DFT results

We ran r2SCAN+rVV10 on Cs₂HfSe₃ (Cmcm, orthorhombic) and found that its VB1–VB2 splitting is 0.07 eV.

When Rb₃ZrS₃ (C2/m, monoclinic) is calculated with r2SCAN+rVV10, the VB1–VB2 splitting is 2.91 eV.

We ran DFT-r2SCAN on Cs₂Sb₃O(PO₄)₃ (P1̄, triclinic) and found that its VB1–VB2 splitting is 0.12 eV.

We ran r2SCAN+rVV10 on C₁₄H₁₄CdN₄O₄ (Iba2, orthorhombic) and found that its VB1–VB2 splitting is 0.00 eV.

We ran DFT-r2SCAN on NaZn₂(HPO₄)(PO₄) (P1̄, triclinic) and found that its VB1–VB2 splitting is 0.02 eV.

We ran r2SCAN+rVV10 on Tl₂ZnI₄ (P2₁, monoclinic) and found that its VB1–VB2 splitting is 0.03 eV.

When Ti(SeO₃)₂ (P2₁/c, monoclinic) is calculated with DFT-r2SCAN, the VB1–VB2 splitting is 0.00 eV.

We ran r2SCAN+rVV10 on Rb₃LaY₂S₆ (C2/m, monoclinic) and found that its VB1–VB2 splitting is 0.00 eV.

We ran r2SCAN+rVV10 on hexagonal Ge2Sb2Te5 (P-3m1) and found that its VB1–VB2 splitting is 0.43 eV.

When BiSeCl (Pnma) is calculated with r2SCAN+rVV10, the VB1–VB2 splitting is 0.00 eV.

We ran DFT-r2SCAN on Cs₂HgPdF₆ (I4/mmm, tetragonal) and found that its VB1–VB2 splitting is 0.46 eV.

We ran DFT-r2SCAN on CaP₂S₆ (C2/c, monoclinic) and found that its VB1–VB2 splitting is 0.07 eV.

We ran r2SCAN+rVV10 on NaBa₂AcSe₄ (P2/m, monoclinic) and found that its VB1–VB2 splitting is 0.00 eV.

When cesium metaphosphate (Pnma, orthorhombic) is calculated with DFT-r2SCAN, the VB1–VB2 splitting is 0.00 eV.

We ran DFT-r2SCAN on CdPd₂(PO₄)₂ (Fddd, orthorhombic) and found that its VB1–VB2 splitting is 0.00 eV.

When AcWO₄Br (C2/m, monoclinic) is calculated with DFT-r2SCAN, the VB1–VB2 splitting is 0.40 eV.

We ran r2SCAN+rVV10 on C17H16ClN3O2 (P-1) and found that its VB1–VB2 splitting is 0.03 eV.

We ran r2SCAN+rVV10 on Ba₅PbS₆ (C2/m, monoclinic) and found that its VB1–VB2 splitting is 0.16 eV.